Calculated properties

compound; symmetry; theory; result
RbLi2F3; I4/mmm; r2SCAN meta-GGA; cell volume V (12 atoms) 144.6 Å³
Ir2InGe; P4/mmm; MS-PBEl; "cell volume V 61.68 Å³; number of atoms in the cell 4"
NbAg2LiSe4; P-42m; WC; "cell volume V 231.0 Å³; number of formula units Z 1; volume per atom 28.88 Å³"
AlGa2ZnBa; I-4m2; r2SCAN+rVV10; "cell volume V 217.9 Å³; number of formula units Z 2; volume per atom 21.79 Å³"